When Zr3Rh4Sn (Pm) is calculated with r2SCAN, the energy above hull is 85 meV/atom, the cohesive energy is 6.05 eV/atom, the states at Fermi level is 0.52 per eV per atom, the unenhanced Sommerfeld coefficient is 9.76 mJ/(mol K²), the density is 9.36 g/cm³ and the formation energy with spin-orbit coupling is -0.785 eV/atom.
When TaNiPt4 (Cmmm) is calculated with r2SCAN, the energy above hull is 0.0 meV/atom, the cohesive energy is 6.45 eV/atom, the states at Fermi level is 0.68 per eV per atom, the unenhanced Sommerfeld coefficient is 9.66 mJ/(mol K²), the density is 19.05 g/cm³ and the formation energy with spin-orbit coupling is -0.545 eV/atom.